r²SCAN gives MgCu2-type ScNi$_2$ a r2SCAN electron-phonon resistivity at 300 K in the lowest-resistivity direction of 26.71 μΩ-cm.
r²SCAN gives cubic Li$_2$PtGa (F$\bar{4}$3m) a r2SCAN electron-phonon resistivity at 300 K in the lowest-resistivity direction of 8.68 μΩ-cm, a ratio of the largest to the smallest principal resistivity calculated with r2SCAN of 1.00, a Ziman resistivity ρ$_e$-ph at T = 77 K (r²SCAN) of 1.49 μΩ-cm, a temperature coefficient of the phonon-limited resistivity at 300 K in r2SCAN of 0.370 % per K, a Drude momentum relaxation time at T = 300 K calculated with r²SCAN of 9.9 fs and a ħω_p (r²SCAN) of 7.56 eV.